Simulation summary

At the r2SCAN level, In$_2$Ga$_3$ (Fdd2, orthorhombic) shows an interband imaginary permittivity ε″ at 3 eV of 8.6 and an interband imaginary permittivity ε″ at 5 eV of 1.7.